Simulation summary

NbBSe in R-3m, #166 by r2SCAN+rVV10 => unit cell volume (hexagonal axes) 272.5 Å³, number of atoms in the cell 18
InHfTe2 in R3m, #160 by r2SCAN+rVV10 => unit cell volume (hexagonal axes) 350.2 Å³, number of formula units Z 3, volume per atom 29.18 Å³
Sr2Ir4CuSb3 in P-4m2 by r2SCAN => unit cell volume (10 atoms) 209.2 Å³
Ba2Ni5Ge4 in C2/m, #12 by r2SCAN+rVV10 => unit cell volume (Z = 2) 414.5 Å³
Mo2ReS3Se3 in Cm, #8 by rVV10 => unit cell volume 358.7 Å³, number of atoms in the cell 18
3R-Ta2CS2 by HSE06+D3(BJ) => unit cell volume (hexagonal axes, Z = 3) 224.6 Å³
Ta3In in Pm-3n, #223 by SevenNet-0 (machine-learned potential) => unit cell volume (Z = 2) 152.1 Å³
MoSTe in P-3m1, #164 by PBE+D3(BJ) => unit cell volume (6 atoms) 123.4 Å³
W3Mo2Si10 in Fmmm, #69 by PBE => unit cell volume 818.6 Å³, number of formula units Z 4
FeNi2Pb2 in Pnma by PBE => unit cell volume 342.6 Å³, number of formula units Z 4
sphalerite-type CdSe by PBEsol => unit cell volume (8 atoms) 225.8 Å³, volume per atom 28.23 Å³
Lu10Mo3Fe15CoAl in R3m by r2SCAN => unit cell volume (hexagonal axes) 1472 Å³, number of atoms in the cell 90
Ta7Zn6 in R-3m, #166 by PBEsol => unit cell volume (hexagonal axes, 39 atoms) 605.8 Å³, volume per atom 15.53 Å³
FePt2Ni in P4/mmm by PBEsol => unit cell volume (Z = 1) 52.77 Å³, volume per atom 13.19 Å³
Sn4Zn4S7Se in P3m1, #156 by r2SCAN+rVV10 => unit cell volume 413.0 Å³, number of formula units Z 1
TaAg5Zn4 in P4/mmm by r2SCAN-L => unit cell volume 162.5 Å³, number of formula units Z 1
NbSe2 in P63/mmc, #194 by optB88-vdW => unit cell volume (Z = 2) 138.4 Å³
TaNiAl2 in P4/mmm, #123 by PBEsol => unit cell volume (Z = 1) 55.88 Å³
SrVI4 in P2/m, #10 by PET-OMat-S+D3(BJ) (machine-learned potential) => unit cell volume (6 atoms) 221.5 Å³
Nb2MoO6 in P42/mnm, #136 by r2SCAN+rVV10 => unit cell volume 209.2 Å³, number of atoms in the cell 18
Cd4PbS3Te2 in R3m, #160 by LDA => unit cell volume (hexagonal axes) 889.1 Å³, number of formula units Z 3
Pt2PdSe6 in P-31m by rVV10 => unit cell volume (9 atoms) 193.5 Å³
CdAg2S2 in P-3m1 by PBEsol => unit cell volume 95.60 Å³, number of formula units Z 1
In(NO2)Cl2 in Cmcm, #63 by rev-vdW-DF2 => unit cell volume (24 atoms) 509.0 Å³, volume per atom 21.21 Å³
Cr2Nb4C3 in P-3m1, #164 by PET-OMat-S (machine-learned potential) => unit cell volume (Z = 1) 116.2 Å³
Ti2Sn in P63/mmc, #194 by MACE-MPA-0 (machine-learned potential) => unit cell volume 109.2 Å³, number of atoms in the cell 6, volume per atom 18.20 Å³
CoSnO3 in R-3, #148 by r2SCAN => unit cell volume (hexagonal axes, 30 atoms) 341.2 Å³
TeAsCl in P3m1 by PBEsol+D3(BJ) => unit cell volume (Z = 1) 73.59 Å³, volume per atom 24.53 Å³
MgZn2HgSe2Te2 in Pm, #6 by HSE06 => unit cell volume 227.4 Å³, number of atoms in the cell 8, volume per atom 28.42 Å³
Ru5Mo in P-3m1, #164 by SevenNet-l3i5 (machine-learned potential) => unit cell volume (12 atoms) 171.8 Å³
HfMgAl2 in P4/mmm, #123 by revTPSS => unit cell volume (4 atoms) 71.21 Å³, volume per atom 17.80 Å³
Cd5HgS5Se in P3m1, #156 by PET-MAD-S 1.6 (machine-learned potential) => unit cell volume 312.5 Å³, number of formula units Z 1